monoclinic GaLi₅S₄ [P2₁/m], n-type carriers / r2SCAN + spin-orbit coupling / Seebeck coefficient (1e+18 cm⁻³ doping, 600 K): -529 uV/K / Seebeck coefficient (1e+19 cm⁻³ doping, 600 K): -333 uV/K / Seebeck coefficient (1e+20 cm⁻³ doping, 600 K): -158 uV/K / Seebeck coefficient (1e+21 cm⁻³ doping, 600 K): -68 uV/K
CuAu3Te2 [R-3m] / HSE06 hybrid DFT / high-frequency dielectric constant ε_∞: 9.79 / index of refraction: 3.13 / refractive index anisotropy (Δn): 0.077 / reflectance R (hν < E_g): 0.266 / electronic polarizability α_e: 28.6 Å³ per formula unit
cubic VAg₃NaSe₄ [P4̄3m] / r2SCAN+rVV10 / shortest V–Se bond length: 2.42 Å / shortest Ag–Se bond length: 2.60 Å / shortest Na–Se bond length: 2.94 Å
rhombohedral GaZn₂Ba [R3̄m] / r2SCAN meta-GGA / reflectance (λ = 450 nm): 46 % / reflectance (λ = 550 nm): 52 % / reflectance (λ = 633 nm): 49 % / reflectance (λ = 650 nm): 51 %
monoclinic Au₂PdMg₂ [C2/m] / r2SCAN meta-GGA (remark: elastically unstable) / crystal density: 10.9 g/cc
Ba3Sc2Bi4 [C2/m] / r2SCAN+rVV10 / m_e*: 2.50 m_e
monoclinic Mo₂W₂V₇ [C2/m], (1 0 0) face, slab thickness = 10.8 Å / DFT (PBEsol) / mean density of states in a window of roughly ±0.2 eV centred on E_F: 1.141 states/eV per atom
Ba2GdNbO6 [Fm-3m] / r2SCAN meta-GGA / m(Gd): 6.83 Bohr magnetons
Ni2Pd8Ag [C2/m] / r2SCAN meta-GGA / Ni 3d PDOS at E_F (states/eV/Ni atom): 0.63 / Pd 4d PDOS at E_F (states/eV/Pd atom): 0.67 / Ag 4d PDOS at E_F (states/eV/Ag atom): 0.088
ScPt2Zn2Ga2 [R-3m] / r2SCAN meta-GGA / optical dielectric constant (real part, 633 nm): -0.44 / absorptive part ε_2 of the complex permittivity for 633 nm light: 17
monoclinic Ir₂Ni₆Si [C2/m] / r2SCAN + spin-orbit coupling / magnetic anisotropy constant K: 4.73 MJ/m³ / MAE: 0.51 meV per magnetic atom / μ₀H_K: 26 T / κ (magnetic hardness): 5.25 / upper bound on (BH)_max: 43 kJ/m³ / spin contribution to the magnetization: 0.46 T
Rb2SrCl4 [Pbam] / r2SCAN+rVV10 / hole effective mass along the b axis: 3.1 m_e / hole effective mass along the c axis: 4.0 m_e / a-axis hole effective mass: 7.0 m_e